DFT results

Q: What does AM05 give for NiCo (Pm-3m)?
A: The cell volume V is 20.99 Å³, the number of formula units Z is 1 and the volume per atom is 10.49 Å³.

Q: What does r2SCANh give for CaVSiO5 (P21/c)?
A: The unit cell volume (Z = 4) is 359.0 Å³.

Task: estimate the r2SCAN+D3(BJ)-ATM result for V5Ge (Cmmm).
Answer: unit cell volume (12 atoms) 158.2 Å³ and volume per atom 13.18 Å³

Q: What does r2SCAN give for VCoGe (I4mm)?
A: The unit cell volume (6 atoms) is 73.11 Å³.

Q: What does optB88-vdW give for rutile ZnF2 (P42/mnm)?
A: The unit cell volume is 72.29 Å³ and the number of formula units Z is 2.

Task: estimate the SevenNet-0 (machine-learned potential) result for B1 GaN.
Answer: cell volume (8 atoms) 78.27 Å³ and volume per atom 9.784 Å³

Q: What does RPBE give for Co2AgSn (Fm-3m) (remark: not the ground state)?
A: The unit cell volume is 244.5 Å³ and the number of atoms in the cell is 16.

Task: estimate the r2SCANh result for PrRhTe (F-43m).
Answer: cell volume (12 atoms) 296.6 Å³

Task: estimate the PBEsol result for Al3Sc6InGa2N12 (P-1).
Answer: cell volume V (24 atoms) 247.8 Å³

Q: What does HSEsol give for PtAg2Au2 (Cm)?
A: The cell volume V is 163.7 Å³ and the number of formula units Z is 2.

Q: What does r2SCAN give for CaGeSeO6 (P-6c2)?
A: The cell volume (18 atoms) is 210.1 Å³.

Task: estimate the MACE-MPA-0 (machine-learned potential) result for SnSi5 (Fmm2).
Answer: unit cell volume 1148 Å³ and number of atoms in the cell 48